First-principles data

Na3Pu2HfSe6 (space group C2/m) by r2SCAN+rVV10 -> μ_0M_s 0.43 T, P(E_F) 100 %
La6ZnSn2 (space group P-62m) by DFT-r2SCAN -> μ_0M_s 0.090 T, P(E_F) 53 %